| Crystal | Space group | Theory | Result |
|---|---|---|---|
| Cs2SrPu2O7 | I4/mmm | r2SCAN meta-GGA | volume of the conventional unit cell (Z = 2) 441.8 Å³ |
| W3Pd3SiGe2 | P-6 | DFT-LDA | volume of the conventional unit cell 130.5 Å³; number of atoms in the cell 9; volume per atom 14.50 Å³ |
| LaSeBr | R-3m | r2SCAN+rVV10 | volume of the conventional unit cell (hexagonal axes, 18 atoms) 556.7 Å³; volume per atom 30.93 Å³ |
| Cu2TaO4 | P21/c | r2SCAN+rVV10 | volume of the conventional unit cell 375.5 Å³; number of formula units Z 4 |
| Cu8Ge3 | R-3c | r2SCAN+rVV10 | volume of the conventional unit cell (hexagonal axes) 1655 Å³; number of formula units Z 12; volume per atom 12.54 Å³ |
| Cs2AgTlCl5F | I4mm | r2SCANh | volume of the conventional unit cell 559.3 Å³; number of atoms in the cell 20; volume per atom 27.96 Å³ |
| EuAl4 | I4/mmm | r2SCAN meta-GGA | volume of the conventional unit cell 210.2 Å³; number of atoms in the cell 10 |
| Zr2FeN | P63/mmc | DFT (PBEsol) | volume of the conventional unit cell (8 atoms) 114.2 Å³ |
| TiSnSe4 | P2/c | HSE06+D3 | volume of the conventional unit cell (Z = 2) 297.5 Å³ |
| K3InBi2 | Ibam | r2SCAN+rVV10 | volume of the conventional unit cell 980.9 Å³; number of atoms in the cell 24 |
| Ti3Ir2NiAl3 | P-62m | DFT-LDA | volume of the conventional unit cell 128.0 Å³; number of formula units Z 1 |
| NaLi6TaO6 | R-3m | r2SCAN meta-GGA | volume of the conventional unit cell (hexagonal axes) 408.7 Å³; number of formula units Z 3; volume per atom 9.730 Å³ |
| CaPd2Sb | R-3m | HSE06 hybrid DFT | volume of the conventional unit cell (hexagonal axes, 12 atoms) 261.1 Å³ |
| Sr2AgSb | Fm-3m | r2SCAN+D3(BJ) | volume of the conventional unit cell 489.0 Å³; number of formula units Z 4 |
| B2NP | P-6m2 | r2SCAN+rVV10 | volume of the conventional unit cell (4 atoms) 49.52 Å³ |
| tetragonal neodymium vanadate | - | optB88-vdW | volume of the conventional unit cell 351.6 Å³; number of formula units Z 4; volume per atom 14.65 Å³ |